Ta4Pt in Fmmm by r2SCAN meta-GGA => unit cell volume (Z = 4) 348.4 Å³
Ga7PSb6 in R3m by PET-OMat-S (machine-learned potential) => conventional cell volume (hexagonal axes, 42 atoms) 1204 Å³, volume per atom 28.67 Å³